Calculated properties

## tetragonal Al₃AsSb₂ in I-4m2, No. 119
PBEsol results
remark: doubtful
mean electronic relative permittivity: 11.62
long-wavelength refractive index (mean over directions): 3.410

## cubic ZrO₂
r2SCAN+D3(BJ)-ATM results
mean electronic relative permittivity: 5.315
long-wavelength refractive index (mean over directions): 2.305
birefringence (extraordinary less ordinary index): 0.000
lab value: electronic permittivity 4.8 (cubic), refractive index 2.16 (cubic, single crystal, at 589 nm, synthetic cubic zirconia gem); ZrO2 (phase not stated): size of the birefringence 0.07

## NbGaF6 in P312, +1.6% biaxial strain in the (0001) plane, other dimensions held
PBEsol results
mean electronic relative permittivity: 2.448
long-wavelength refractive index (mean over directions): 1.565
birefringence (extraordinary less ordinary index): 0.051

## NaRb2TlBr6 in R-3, on the lattice of NaRb2TlCl6
PBEsol results
mean electronic relative permittivity: 4.085
long-wavelength refractive index (mean over directions): 2.021

## tetragonal francium rubidium tantalum oxide FrRb₂TaO₄ in I-42m, No. 121
r2SCAN+D3(BJ)-ATM results
mean electronic relative permittivity: 2.739
long-wavelength refractive index (mean over directions): 1.655
birefringence (extraordinary less ordinary index): -0.002

## K2Ba2BiSb in P-4m2, 1 + 1 superlattice
PBEsol results
remark: doubtful
mean electronic relative permittivity: 6.549
long-wavelength refractive index (mean over directions): 2.559

## tetragonal tin carbide SnC in P4₂/mnm, No. 136
SOGGA11 results
remark: doubtful
mean electronic relative permittivity: 9.454
long-wavelength refractive index (mean over directions): 3.075

## Sc2PbTiO6 in R3, +3.6% biaxial strain in the (0001) plane
AM05 results
mean electronic relative permittivity: 6.196
long-wavelength refractive index (mean over directions): 2.489
birefringence (extraordinary less ordinary index): -0.139

## tetragonal Mg₄ZnS₄Te in I-4, No. 82
PBEsol results
mean electronic relative permittivity: 4.936
long-wavelength refractive index (mean over directions): 2.222
birefringence (extraordinary less ordinary index): -0.005

## BaSr2Mg3O6 in C2
PBEsol results
mean electronic relative permittivity: 3.519
long-wavelength refractive index (mean over directions): 1.876

## tetragonal barium strontium zirconium oxide Ba₄Sr₂ZrO₈ in I4/mmm, No. 139
LDA results
mean electronic relative permittivity: 3.901
long-wavelength refractive index (mean over directions): 1.975
birefringence (extraordinary less ordinary index): 0.004

## orthorhombic MgCdSeS in Pmm2, No. 25
PBEsol results
remark: doubtful
mean electronic relative permittivity: 8.045
long-wavelength refractive index (mean over directions): 2.836

## trigonal AlIn₃O₄F₄ in P3m1, No. 156
r2SCAN results
mean electronic relative permittivity: 2.942
long-wavelength refractive index (mean over directions): 1.715

## MgCu2Te2 in R-3m
PBEsol results
remark: doubtful
mean electronic relative permittivity: 12.76
long-wavelength refractive index (mean over directions): 3.571

## monoclinic sodium gallium iodide Na₄GaI₅ in C2/m, No. 12
r2SCAN results
mean electronic relative permittivity: 3.758
long-wavelength refractive index (mean over directions): 1.939

## KZnHgAlS4 in C2
PBEsol results
mean electronic relative permittivity: 5.866
long-wavelength refractive index (mean over directions): 2.422